Calculated properties

Crystal, Symmetry, Functional, Result
ScTaP2, P4/mmm, r2SCAN+SOC, cell volume V (4 atoms) 67.85 Å³
LiPdGa2, Pm-3m, SevenNet-l3i5 (machine-learned potential), cell volume V (Z = 4) 246.9 Å³
Ca2 Na1 O6 Os1, "P2_1/c, monoclinic", r2SCANh, cell volume V (20 atoms) 246.8 Å³
He1 O2 Si1, "Ima2, orthorhombic", PBE0, cell volume V 201.3 Å³; number of formula units Z 4; volume per atom 12.58 Å³
LaLuO3 (lanthanum lutetium oxide), "P3m1, trigonal", PBEsol, cell volume V (5 atoms) 71.43 Å³
ordered GaP0.5As0.5, "P3m1, trigonal", MACE-MPA-0 (machine-learned potential), cell volume V 178.5 Å³; number of atoms in the cell 8
Ba8 Hf1 O72 Te7 W16, "Cm, monoclinic", r2SCAN, cell volume V 3108 Å³; number of formula units Z 2
MgCuSbBr, P4/mmm, LDA, cell volume V 86.24 Å³; number of atoms in the cell 4
half-Heusler TiNiSb, -, PBEsol, cell volume V 202.7 Å³; number of formula units Z 4
Ag3 Cu3 Mo2, "Amm2, orthorhombic", MACE-MPA-0 (machine-learned potential), cell volume V 247.8 Å³; number of atoms in the cell 16; volume per atom 15.49 Å³
Ni4 P3 Sr1, "P4/mmm, tetragonal", r2SCAN, cell volume V (Z = 1) 119.7 Å³
PbMg2I6, P-31m, HSE06+D3, cell volume V 320.1 Å³; number of atoms in the cell 9
Mo1 Nb2 O6, "P2_1/c, monoclinic", r2SCAN, cell volume V (36 atoms) 408.6 Å³; volume per atom 11.35 Å³
ordered Al0.5In0.5P, "Cm, monoclinic", LDA, cell volume V (16 atoms) 354.7 Å³
Mg1 N4 Sc1 Zr2, "Imma, orthorhombic", r2SCAN, cell volume V (32 atoms) 370.6 Å³
Bi2 O8 Sr3, "R-3m, rhombohedral", MACE-MPA-0 (machine-learned potential), cell volume V (hexagonal axes) 697.4 Å³; number of atoms in the cell 39